Computed values

Within DFT-r2SCAN, Ti2Ni3Ir3 (Pmmm) is found to have a net moment per formula unit of 0.90 μB. rhombohedral MnZnHf₂O₆ (R3) was studied in DFT-PBE (remark: another spin order may be lower), where its net moment per formula unit equals 5.0 μB. Within DFT-r2SCAN, VP2O6F2 (P-3) (remark: another spin order may be lower) is found to have a net moment per formula unit of 1.00 μB. Within DFT-r2SCAN, hexagonal La₃RuPt₂In₃ (P-62m) is found to have a net moment per formula unit of 0.00 μB. NiCo2Pd (P4mm) was studied in DFT-r2SCAN (remark: another spin order may be lower), where its net moment per formula unit equals 4.81 μB. Within DFT-PBE, full-Heusler Ru₂MnGe (remark: in its own antiferromagnetic order) is found to have a net moment per formula unit of 0.00 μB. Within DFT-PBEsol, tetragonal MnRu (P4/mmm) is found to have a net moment per formula unit of 0.00 μB. Within r2SCAN+rVV10, TiOF (Pmmn) (remark: the magnetic order is undecided) is found to have a net moment per formula unit of 0.00 μB.